First-principles data

Within DFT-r2SCAN, a random alloy of Zr0.375Hf0.625O2 [P21/c] is found to have a mixing enthalpy ΔH_mix of 0.5 meV/atom, an alloy interaction parameter of 0.006 eV per shared site, a crystallographic density Dx of 8.46 g/cm^3 and a volume expansion relative to Vegard's rule of 0.0 %.
A random solid solution of Ca(CuxAu1−x)2Si2 (x = 0.25) [I4/mmm, tetragonal] was studied in DFT-r2SCAN, where its mixing enthalpy ΔH_mix equals -1.0 meV/atom, its alloy interaction parameter equals -0.013 eV per shared site, its crystallographic density Dx equals 7.75 g/cm^3 and its volume expansion relative to Vegard's rule equals 0.2 %.
A random alloy of Zr2Si0.75Ni0.25 [I4/mcm] was studied in DFT-r2SCAN, where its mixing enthalpy ΔH_mix equals 33.7 meV/atom, its alloy interaction parameter equals 0.539 eV per shared site, its crystallographic density Dx equals 6.29 g/cm^3 and its volume expansion relative to Vegard's rule equals 0.4 %.
A random alloy of WTe0.233Se1.767 [P63/mmc] was studied in r2SCAN+rVV10, where its mixing enthalpy ΔH_mix equals 8.3 meV/atom, its alloy interaction parameter equals 0.121 eV per shared site, its crystallographic density Dx equals 9.15 g/cm^3 and its volume expansion relative to Vegard's rule equals 0.7 %.
Within DFT-r2SCAN, a random solid solution of ZnxSn1−xSe (x = 0.743) [F-43m, cubic] (remark: The cell didn't keep the structure that is given, since its atoms moved up to 1.4 Å from their sites and it was strained by 7%, so its values are those of a distorted form) is found to have a mixing enthalpy ΔH_mix of 16.6 meV/atom, an alloy interaction parameter of 0.174 eV per shared site, a crystallographic density Dx of 5.25 g/cm^3 and a volume expansion relative to Vegard's rule of -3.9 %.
Within DFT-r2SCAN, a random solid solution of (FexRh1−x)2MnAl (x = 0.25) [Fm-3m, cubic] is found to have a mixing enthalpy ΔH_mix of 26.7 meV/atom, an alloy interaction parameter of 0.284 eV per shared site, a net magnetic spin moment μ_spin of 0.00 μ_B/atom, a crystallographic density Dx of 8.20 g/cm^3 and a volume expansion relative to Vegard's rule of -0.9 %.
Within DFT-r2SCAN, a random alloy of Al0.5Y0.5B2 [P6/mmm] (remark: The cell didn't keep the structure that is given, since its atoms moved up to 0.9 Å from their sites, so its values are those of a distorted form) is found to have a mixing enthalpy ΔH_mix of 57.1 meV/atom, an alloy interaction parameter of 0.685 eV per shared site, a crystallographic density Dx of 4.05 g/cm^3 and a volume expansion relative to Vegard's rule of 6.7 %.
A random solid solution of PtCu2.25Fe0.75 [Pm-3m, cubic] was studied in DFT-r2SCAN, where its mixing enthalpy ΔH_mix equals 7.5 meV/atom, its alloy interaction parameter equals 0.053 eV per shared site, its net magnetic spin moment μ_spin equals 0.67 μ_B/atom, its crystallographic density Dx equals 12.42 g/cm^3 and its volume expansion relative to Vegard's rule equals 0.3 %.